{"formula": "As4 Ni1 Pd3 Ti1 Zr2", "sg": "Pm, No. 6", "xc": "r²SCAN", "Zr 4d partial density of states at the Fermi level per eV per Zr atom": 0.24, "Ti 3d partial density of states at the Fermi level per eV per Ti atom": 0.45, "Ni 3d partial density of states at the Fermi level per eV per Ni atom": 0.21, "Pd 4d partial density of states at the Fermi level per eV per Pd atom": 0.082, "As 4s partial density of states at the Fermi level per eV per As atom": 0.005, "As 4p partial density of states at the Fermi level per eV per As atom": 0.077}
{"formula": "cesium uranate", "sg": "Cmmm, No. 65", "xc": "SevenNet-l3i5 (machine-learned potential)", "minimum optical phonon frequency ω_min at the Γ point (imaginary modes negative) [cm-1]": 36.50}
{"formula": "C₄H₈MnN₂O₆", "sg": "C2/c, No. 15", "xc": "r2SCAN+U+rVV10", "splitting between the top valence band and the next same-spin band [eV]": 0.02}
{"formula": "NaAgRuF6", "sg": "P-31c", "xc": "r²SCAN", "formation enthalpy [eV per atom]": -2.08}
{"formula": "Co3 Pd1", "sg": "Imm2, No. 44", "xc": "WC", "total magnetic moment per atom [Bohr magnetons per atom]": 1.37}
{"formula": "Co1 O4 V1", "sg": "C2/m, No. 12", "case": "calculated at 600 K", "xc": "r2SCAN+U", "size of cubic forces relative to harmonic forces in per cent for classical thermal motion": 18, "percent 4-phonon contribution to τ⁻¹ of heat-carrying phonons": 9, "coherences' conductivity κ_C as a percentage of total lattice thermal conductivity": 6}
{"formula": "ScAsTe", "sg": "Pnma", "xc": "r2SCAN+SOC", "band gap E_g including spin-orbit coupling (r2SCAN) [eV]": 0.27}
{"formula": "As2 Si1 Te4", "sg": "R3̄m, No. 166", "case": "positive charge carriers (holes)", "xc": "HSE06+SOC", "thermopower at 900 K for a doping level of 1e+18 cm⁻³ [uV/K]": -49, "thermopower at 900 K for a doping level of 1e+19 cm⁻³ [uV/K]": -37, "thermopower at 900 K for a doping level of 1e+20 cm⁻³ [uV/K]": 72, "thermopower at 900 K for a doping level of 1e+21 cm⁻³ [uV/K]": 89}
{"formula": "C1 N1 Sn2 Zr4", "sg": "P3̄m1, No. 164", "xc": "r²SCAN", "shear modulus of elasticity [GPa]": 84.7, "Young's modulus [GPa]": 212, "Poisson coefficient": 0.25, "crystallographic density D_x [g/cc]": 7.38, "inverse volume compressibility [GPa]": 143, "universal anisotropic index": 0.06}
{"formula": "Ni1 Pd1 Si2", "sg": "Pmc2₁, No. 26", "xc": "PBEsol+DMFT at 600 K with a fixed double counting, paramagnetic", "E_g (DMFT, paramagnetic) [eV]": 0.0, "DMFT mass enhancement": 1.08, "Sommerfeld parameter γ per f.u. in dynamical mean-field theory (DMFT) [mJ/(mol K²)]": 2.3, "largest instantaneous local magnetic moment along one axis from DMFT [μB]": 0.97, "largest PM-state long-lived site magnetic moment along one axis calculated with DMFT [μB]": 0.01}
{"formula": "Al1 Fe1 Sc1", "sg": "Imma, No. 74", "xc": "r²SCAN", "interband part of Im ε(ω) at a photon energy of 3 eV": 9.7, "interband part of Im ε(ω) at a photon energy of 5 eV": 6.6}
{"formula": "Fe12 Ti1", "sg": "I4/mmm, No. 139", "xc": "r²SCAN", "mean Ti Bader volume [Å³]": 11.6, "mean Fe Bader volume [Å³]": 12.7}